Simulation summary

Compound & Symmetry & Case & Theory & Remark & Result \\
\hline
Heusler Ni2MnGe & - & - & r2SCAN meta-GGA & - & unscreened Drude plasma frequency ħω_p 6.14 eV; lowest plasmon excitation energy 16.45 eV; opaque-surface solar absorptance α_sol 44 %; luminous transmittance of a 10 nm thick film 31 %; mean imaginary part of the interband dielectric function from 800 to 2500 nm 11 \\
K2NiF4-type Ba2SnO4 & - & - & HSE06 hybrid DFT & - & enthalpy of formation -2.40 eV/atom \\
rhombohedral CuInS2 & #160 & - & r2SCAN meta-GGA & - & Cu-3d N(E_F) per eV per Cu atom 0.15; In-5s N(E_F) per eV per In atom 0.025; In-5p N(E_F) per eV per In atom 0.009; S-3p N(E_F) per eV per S atom 0.076 \\
triclinic K4Bi2O5 & #2 & - & r2SCAN meta-GGA & - & electron effective mass for density of states calculations 2.2 m_e; conduction-band effective DOS at 300 K 8.2e+19 cm⁻³; energy separation to the next conduction band 0.18 eV; valence-band hole effective mass 8.4 m_e; hole density-of-states effective mass 9.3 m_e; N_v at 300 K 7.2e+20 cm⁻³ \\
fluorite-type NiSi2 & - & Ni-vacancy-assisted migration of Ni-site Co & r2SCAN meta-GGA & The final single points moved r2SCAN's barrier by +0.30 eV, so it depends on the k-points, or on which electronic state a run finds; In r2SCAN the search met a form with two or more host atoms on other elements' sites, 2.0 eV under the path's top; The r2SCAN search in 96 sites also met a path whose top is at only about 3.0 eV & E_m (3D) 4.24 eV; highest solute-jump saddle-point energy E_sp 4.01 eV \\
orthorhombic ZrTaNb14 & #65 & - & r2SCAN meta-GGA & - & cell volume per atom 18.3 A^3/atom \\
NiAu2CuSn2 & Immm & - & r2SCAN meta-GGA & - & lattice parameter a 3.951 Å; cell length b 4.202 Å; c 12.73 Å; ρ 11.84 g/cm³; mean NN distance 2.673 Å; shortest Ni–neighbor distance in the first coordination shell 2.717 Å \\
cubic Al8BiAs7 & #216 & - & r2SCAN+rVV10 & - & ρ 4.15 g/cm³; energy relative to competing phases 38 meV atom⁻¹; atomization energy per atom 3.86 eV/atom \\
Hg5Se4Te & R3m & +3% biaxial strain in the (0001) plane & SOGGA11 & - & E_strained − E_unstrained 10.75 meV atom⁻¹; mean in-plane normal stress in the tension-positive convention 1.723 GPa \\
tetragonal Sc2NiIn & #123 & - & r2SCAN meta-GGA & - & ε_2^inter(3 eV) 15; ε_2^inter(5 eV) 9.8 \\
orthorhombic Ba2PtH6 & #64 & - & r2SCAN meta-GGA & - & average vibrational frequency of the barium atoms 87 1/cm; average vibrational frequency of the platinum atoms 76 1/cm; average vibrational frequency of the hydrogen atoms 974 1/cm \\
MnZn7 & Fm-3m & - & r2SCAN meta-GGA & - & logarithmic volume derivative of the magnetic moment 0.97; bulk modulus B 90.9 GPa \\
cubic Ni4CuIn & #216 & - & MACE-MPA-0 (machine-learned potential) & - & polycrystalline shear modulus in the Voigt-Reuss-Hill approximation 52.55 GPa; Hill-averaged Young's modulus 141.1 GPa; elastic modulus C11 205.5 GPa; elastic modulus C12 120.9 GPa; elastic modulus C44 60.72 GPa; ν_VRH 0.342 \\
cubic HfFe4Sb & #216 & - & r2SCAN meta-GGA & - & mean Bader charge on hafnium atoms 1.43 e; mean Bader charge on iron atoms -0.24 e; mean Bader charge on antimony atoms -0.48 e \\
SrNb8O14 & Pbam & - & r2SCAN meta-GGA & - & modulus of rigidity 108 GPa; E 272 GPa; Poisson's ratio (μ) 0.26; ρ 6.19 g/cm³; bulk modulus B 186 GPa; Ranganathan–Ostoja-Starzewski anisotropy index 0.41 \\
weberite-type La3NbO7 & #62 & (100) plane strained biaxially by +2.4% & r2SCAN+SOC & doubtful & electron band mass 1.54 m_e \\